First-principles data

At the r2SCAN meta-GGA level, strontium disilicide [Pnma] shows a unit cell volume (Z = 8) of 621.1 Å³.

According to r2SCAN+rVV10, As3B13 [P1] has a unit cell volume (16 atoms) of 157.8 Å³ and a volume per atom of 9.860 Å³.

According to PET-OMAD-S (machine-learned potential), marcasite-type iron diselenide has a unit cell volume (6 atoms) of 95.31 Å³.

At the r2SCAN+rVV10 level, CsS3Se3 [P1] shows a unit cell volume (Z = 2) of 442.3 Å³ and a volume per atom of 31.59 Å³.

At the GGA-PBEsol level, Cd2SiTe4 [I-42m] shows a unit cell volume of 465.8 Å³ and a number of atoms in the cell of 14.

According to GGA-PBE, C3Zn4 [R-3m] has a unit cell volume (hexagonal axes) of 265.3 Å³ and a number of atoms in the cell of 21.

At the r2SCAN meta-GGA level, Au2Ca3P4Zn2 [P-3m1] shows a unit cell volume (Z = 1) of 222.3 Å³.

According to r2SCAN meta-GGA, Co5InLa11 [C2/m] has a unit cell volume (34 atoms) of 975.8 Å³.

According to r2SCAN meta-GGA, BaMgPt2Zn [I-4m2] has a unit cell volume (Z = 2) of 216.4 Å³.

At the r2SCAN meta-GGA level, Cr3Ni3Pd [Cmcm] shows a unit cell volume (28 atoms) of 344.4 Å³ and a volume per atom of 12.30 Å³.

According to r2SCAN+SOC, Cd2Rb2SnTe4 [C2/m] has a unit cell volume (18 atoms) of 664.1 Å³ and a volume per atom of 36.89 Å³.

At the vdW-DF-cx level, TlBi2O4Br [P4/mmm] shows a unit cell volume (Z = 1) of 138.1 Å³.

At the DFT-LDA level, AlO6Sb2Ti [Pmm2] (remark: doubtful: it relaxed to a cell whose proportions differ from the given one's by over 8%) shows a unit cell volume of 114.6 Å³ and a number of formula units Z of 1.

At the r2SCAN meta-GGA level, TiCuAl2 [P4/mmm] shows a unit cell volume of 57.78 Å³ and a number of atoms in the cell of 4.

At the r2SCAN+rVV10 level, CaLa2NSb [P4/mmm] shows a unit cell volume (Z = 1) of 124.5 Å³.

According to SCAN+rVV10, B7N4P3 [I-4m2] has a unit cell volume of 226.4 Å³ and a number of atoms in the cell of 28.

According to DFT-LDA, Nb3VTe8 [P-6m2] (remark: doubtful) has a unit cell volume of 292.7 Å³, a number of atoms in the cell of 12 and a volume per atom of 24.39 Å³.

According to r2SCAN meta-GGA, Ge4Mo2V3Zr [Amm2] has a unit cell volume (Z = 2) of 306.0 Å³ and a volume per atom of 15.30 Å³.

At the r2SCAN+D4 level, ClIrPr [R-3m] shows a unit cell volume (hexagonal axes) of 468.0 Å³, a number of formula units Z of 6 and a volume per atom of 26.00 Å³.

According to r2SCAN+U+rVV10, FeBr2·2H2O [Cm] has a unit cell volume (Z = 4) of 545.4 Å³.

According to r2SCAN meta-GGA, zinc-blende indium antimonide [F-43m] has a unit cell volume (Z = 4) of 281.8 Å³ and a volume per atom of 35.23 Å³.

According to RPBE, bcc sodium has a unit cell volume of 77.16 Å³ and a number of atoms in the cell of 2.

At the WC level, BBrMg2N2 [C2/c] shows a unit cell volume (Z = 4) of 370.2 Å³.

According to r2SCAN meta-GGA, TiRe2Co3P3 [Amm2] has a unit cell volume (18 atoms) of 211.9 Å³.

According to PET-OMat-S (machine-learned potential), Al5HfNi [P4/mmm] has a unit cell volume (Z = 1) of 113.6 Å³.

At the r2SCAN+rVV10 level, Cs2Cu3InTe4 [C2/c] shows a unit cell volume (40 atoms) of 1194 Å³.

At the GGA-PBE level, rock-salt lanthanum monoselenide [Fm-3m] shows a unit cell volume of 227.7 Å³ and a number of formula units Z of 4.

According to r2SCAN meta-GGA, CsGdO2 [R-3m] has a unit cell volume (hexagonal axes) of 229.6 Å³ and a number of formula units Z of 3.

At the r2SCAN+rVV10 level, AsPdRh [P4/nmm] shows a unit cell volume of 92.68 Å³ and a number of formula units Z of 2.

According to r2SCAN meta-GGA, B4NbTa [P6/mmm] has a unit cell volume of 55.04 Å³ and a number of formula units Z of 1.

According to CHGNet 0.3.0 (machine-learned potential), O10Sn3Ti2 [Cmmm] has a unit cell volume (Z = 4) of 710.2 Å³ and a volume per atom of 11.84 Å³.

According to r2SCAN meta-GGA, KLiSn [I4/mmm] has a unit cell volume (12 atoms) of 394.0 Å³.